Computed values

Crystal & Symmetry & System & Method & Result \\
\hline
triclinic Cr$_2$O$_7$Tl$_2$ & P-1 & - & HSE & calculated band-gap energy 3.09 eV \\
tetragonal Bi$_2$NbSi$_2$Zr & P4mm & -2.4% uniaxial strain along [001] & r²SCAN & ΔE vs. the undeformed cell 5.041 meV atom⁻¹; σ (uniaxial, tension positive) -3.351 GPa \\
Al (111)/monolayer WSi$_2$N$_4$ junction & - & - & r²SCAN+rVV10 & work per unit area to rigidly separate the interface 0.323 J/m2; interface distance d 3.526 angstrom; contact work function 4.131 eV; ΔE$_{vac}$ on adding the sheet -0.473 eV \\
K5H4Cl & Immm & on the lattice of Rb5H4Cl & SOGGA & lowest zone-center optical phonon frequency (negative if imaginary) 31.92 cm^-1; ⟨ε$_∞$⟩ 2.661; n$_{avg}$ (long-wavelength limit, mean over directions) 1.631 \\
BaMgO2 & P4/nmm & Mg on Ba's site, in the growth that favours it most & r²SCAN with HSE06 band edges & midgap formation energy 1.83 eV \\
triclinic Mg$_3$O$_{24}$P$_6$Ti$_4$ & P-1 & - & r²SCAN+U & conduction-band effective mass at 2° from the a axis 6.8 m_e \\
trigonal As$_2$MnO$_6$ & P-31m & - & r²SCAN+U & energy above the hull (EAH) 0.0 meV atom⁻¹; volumetric mass density 5.29 g/cm3 \\
monoclinic O$_6$PdSr$_2$Zr & P2$_1$/c & - & r²SCAN & stiffness coefficient c$_{11}$ 273 GPa; stiffness coefficient c$_{12}$ 138 GPa; stiffness coefficient c$_{13}$ 111 GPa; stiffness coefficient c$_{22}$ 274 GPa; stiffness coefficient c$_{23}$ 83.9 GPa; stiffness coefficient c$_{33}$ 315 GPa \\
triclinic In$_6$Li$_6$Mg$_6$SeTe$_{17}$ & P1 & - & derived from HSE06, and from the study of doping limits (r²SCAN, against HSE06's band edges) & doping-limit window width 0.51 eV \\
triclinic Bi$_4$O$_7$ & P-1 & - & r²SCAN & lattice vibrational free energy at 50 K 48 meV atom⁻¹; lattice vibrational free energy at 100 K 45 meV atom⁻¹; lattice vibrational free energy at 200 K 29 meV atom⁻¹; lattice vibrational free energy at 298 K 5 meV atom⁻¹; lattice vibrational free energy at 600 K -110 meV atom⁻¹; lattice vibrational free energy at 1000 K -319 meV atom⁻¹ \\
trigonal Mg$_2$P$_2$Zn & P3m1 & negative charge carriers (e⁻) & HSE06 + spin-orbit coupling & Seebeck coefficient α for a doping density of 1e+18/cm³ at 600 K -582 μV/K; Seebeck coefficient α for a doping density of 1e+19/cm³ at 600 K -385 μV/K; Seebeck coefficient α for a doping density of 1e+20/cm³ at 600 K -200 μV/K; Seebeck coefficient α for a doping density of 1e+21/cm³ at 600 K -78 μV/K \\
rhombohedral BSeTa & R-3m & - & r²SCAN+rVV10 & electronic density of states N(E$_F$) with SO coupling 0.17 per eV per atom \\